Calculated properties

Compound & Symmetry & Functional & Result \\
\hline
BaPtZn$_2$Ge & I4mm & MS0 & unit-cell volume 209.9 Å³; number of formula units Z 2 \\
Zr$_4$RhGa & I422 & r2SCAN & conventional cell volume 238.9 Å³; number of formula units Z 2; volume per atom 19.91 Å³ \\